Calculated properties

1. ordered Cd₀.₅Hg₀.₅S₀.₇₅Se₀.₂₅ (Pm), -2.25% (010) biaxial strain, out-of-plane dimension fixed: rSCAN computed bandgap 0.49 eV
2. SrCa₂Sb₂ (P-3m1): r2SCAN+rVV10 magnitude of the Ca quadrupole coupling constant 0.801 MHz, Ca NQR frequency ν_NQR (highest line) 0.172 MHz, Vzz at the Sb nucleus 2.25 ×10²¹ V/m², asymmetry parameter η of the Sb EFG tensor 0.00, magnitude of the Sb quadrupole coupling constant 29.5 MHz, Sb NQR frequency ν_NQR (highest line) 8.84 MHz
3. thorium nitride iodide (ThNI) (P4/nmm), substitutional Mn on the Th site: r2SCAN+rVV10 with HSE06 band edges (remark: further charges may be stable) (0/1+) defect level above the top of the valence band 0.39 eV, (0/1+) defect level below the bottom of the conduction band 3.32 eV, (1-/0) defect level above the top of the valence band 0.56 eV, (1-/0) defect level below the bottom of the conduction band 3.15 eV, (2-/1-) defect level above the top of the valence band 2.79 eV, (2-/1-) defect level below the bottom of the conduction band 0.93 eV
4. C₅H₃AgBrNO₃S (C2/c): r2SCAN+rVV10 Vzz at the Ag nucleus 14.1 ×10²¹ V/m², asymmetry parameter η of the Ag EFG tensor 0.94, Vzz at the N nucleus -7.19 ×10²¹ V/m², asymmetry parameter η of the N EFG tensor 0.21, magnitude of the N quadrupole coupling constant 3.55 MHz, N NQR frequency ν_NQR (highest line) 2.85 MHz
5. Li10N3Br (P-6m2), -1% biaxial strain in the (0001) plane: GGA-PBEsol frequency of the lowest Γ-point optical mode (negative values denote imaginary frequencies) 33.26 cm-1
6. HfRuVSi₂ (I-4m2): HSE (remark: doubtful) average volume per atom 15.3 A^3/atom
7. SrMgSn₆ (Amm2): r²SCAN ρλ along the worst axis 26.4 ×10⁻¹⁶ Ω m²
8. molybdenite (molybdenum(IV) sulfide) (P6₃/mmc), substitutional O on the S site paired with an interstitial H atom: HSE binding energy for (O_S–Hᵢ)¹⁺ formed from O_S⁰ + Hᵢ¹⁺ (energy released on pairing) 0.96 eV, binding energy for (O_S–Hᵢ)⁰ formed from O_S⁰ + Hᵢ⁰ (energy released on pairing) 0.90 eV
9. FrK₂F₃ (P-3m1): HSE ΔHf -2.70 eV/atom
10. Sc₄Ni₂Cu (R-3m): r²SCAN DOS at EF 0.70 per eV per atom
11. B1 caesium fluoride: revTPSS elastic stiffness c33 39.9 GPa, elastic stiffness c44 7.5 GPa, elastic stiffness c66 7.5 GPa; vs expt.: C44 = 7.03 GPa (NaCl structure)
12. CaBiAuSe3 (P21/m): r2SCAN+rVV10 Vzz at the Ca nucleus 0.36 ×10²¹ V/m², asymmetry parameter η of the Ca EFG tensor 0.08, magnitude of the Ca quadrupole coupling constant 0.355 MHz, Ca NQR frequency ν_NQR (highest line) 0.076 MHz, Vzz at the Bi nucleus -12.1 ×10²¹ V/m², asymmetry parameter η of the Bi EFG tensor 0.64